DFT results

Within r2SCAN+rVV10, cubic Cu3PaS4 (P-43m, No. 215) is found to have a cell volume (8 atoms) of 181.3 Å³.
tetragonal Zn3BeN2O (P4/mmm, No. 123) was studied in r2SCAN, where its unit-cell volume (7 atoms) equals 70.81 Å³.
rhombohedral SnSiGe2 (R3m, No. 160) was studied in GFN1-xTB (tight binding), where its volume of the conventional unit cell (hexagonal axes) equals 304.2 Å³, its number of formula units Z equals 3 and its volume per atom equals 25.35 Å³.
cubic YbSe (Pm-3m, No. 221) was studied in SevenNet-l3i5 (machine-learned potential), where its cell volume equals 46.06 Å³, its number of atoms in the cell equals 2 and its volume per atom equals 23.03 Å³.
Within r2SCANh, MnV5O12 (Pm) is found to have a unit-cell volume (Z = 1) of 173.2 Å³.
Within optPBE-vdW, tetragonal ordered Hf0.5Ti0.5Sn2 (I422, No. 97) is found to have a volume of the unit cell of 295.5 Å³, a number of atoms in the cell of 12 and a volume per atom of 24.63 Å³.
Within SevenNet-l3i5 (machine-learned potential), tetragonal ordered IrIn0.2Ga0.8 (P4/mmm, No. 123) is found to have a unit-cell volume (10 atoms) of 148.5 Å³.
SrIrGaO6 (P312) was studied in PET-OMat-S (machine-learned potential), where its unit cell volume (Z = 1) equals 128.0 Å³.
Ti3TaVO11 (P21/m) was studied in r2SCAN+rVV10, where its unit cell volume equals 371.5 Å³ and its number of atoms in the cell equals 32.
Within LDA, tetragonal Au2CdSnTe4 (I-42m, No. 121) is found to have a unit cell volume (16 atoms) of 506.9 Å³.
Within PBE+U, SiGeO4 (Cmmm) is found to have a unit cell volume of 106.4 Å³, a number of formula units Z of 2 and a volume per atom of 8.866 Å³.
cubic Lu2Pb2O7 (Fd-3m, No. 227) was studied in PBEsol, where its volume of the conventional unit cell equals 1172 Å³, its number of atoms in the cell equals 88 and its volume per atom equals 13.32 Å³.
TaV2Ir3Rh3Zn3 (Imm2) was studied in HSE06, where its cell volume (24 atoms) equals 331.0 Å³.
Within HSE06, orthorhombic Pb3Mg2Se2Te3 (Immm, No. 71) is found to have a cell volume V (Z = 2) of 585.0 Å³ and a volume per atom of 29.25 Å³.
rhombohedral SnGeSc4Se8 (R3m, No. 160) was studied in r2SCAN, where its unit cell volume (hexagonal axes) equals 1122 Å³, its number of formula units Z equals 3 and its volume per atom equals 26.70 Å³.
Within LDA, tetragonal ZrPd5In (P4/mmm, No. 123) is found to have a unit cell volume of 116.1 Å³ and a number of atoms in the cell of 7.